Computed values

DFT (r2SCAN) predicts that KLi3Pa4O12 (Im-3) has a zz component of the K electric-field-gradient tensor in its principal axis system of 0.00 ×10²¹ V/m², a zz component of the Li electric-field-gradient tensor in its principal axis system of 0.29 ×10²¹ V/m², a Li quadrupolar asymmetry parameter η$_Q$ of 0.13, a Li NQCC (absolute value) of 0.283 MHz, a highest ν$_{NQR}$(Li) of 0.142 MHz and a zz component of the Pa electric-field-gradient tensor in its principal axis system of 7.71 ×10²¹ V/m².

r2SCAN+rVV10 gives CaLa2GaN (P4/mmm) a zz component of the Ca electric-field-gradient tensor in its principal axis system of -7.46 ×10²¹ V/m², a Ca quadrupolar asymmetry parameter η$_Q$ of 0.00, a Ca NQCC (absolute value) of 7.36 MHz, a highest ν$_{NQR}$(Ca) of 1.58 MHz, a zz component of the La electric-field-gradient tensor in its principal axis system of -26.2 ×10²¹ V/m² and a La quadrupolar asymmetry parameter η$_Q$ of 0.18.